Calculated properties

[r2SCAN+SOC] KZrF5 [Immm]: unit cell volume (14 atoms) = 283.2 Å³
[r2SCAN+U] Ba2YFe3O8 [P4/mmm]: unit-cell volume = 182.3 Å³, number of atoms in the cell = 14
[HSE06] tetragonal Ca₂CsKSb₂ [#99]: unit cell volume = 250.8 Å³, number of formula units Z = 1, volume per atom = 41.80 Å³
[LDA] orthorhombic Ce₂CuMg₄Pt [#38]: conventional cell volume = 334.2 Å³, number of formula units Z = 2
[BEEF-vdW] Zr4AuSnC2 [P-6m2]: cell volume V = 142.1 Å³, number of formula units Z = 1, volume per atom = 17.76 Å³
[BLYP] tetragonal Ca₂O₆TiZr [#87]: cell volume (20 atoms) = 254.5 Å³, volume per atom = 12.72 Å³
[SevenNet-l3i5 (machine-learned potential)] tetragonal Cd₂MgSSe₂ [#119]: unit cell volume = 332.5 Å³, number of atoms in the cell = 12, volume per atom = 27.71 Å³
[rSCAN] tetragonal NiW [#123]: unit cell volume (Z = 1) = 26.20 Å³